Simulation summary

When LiNbO$_3$ (space group C2/m, #12) is calculated with DFT (LDA), the conventional cell volume (20 atoms) is 227.3 Å³ and the volume per atom is 11.37 Å³.
When MgCd$_4$S$_5$ (space group R3m, #160) is calculated with DFT-PBEsol, the conventional cell volume (hexagonal axes) is 730.7 Å³, the number of atoms in the cell is 30 and the volume per atom is 24.36 Å³.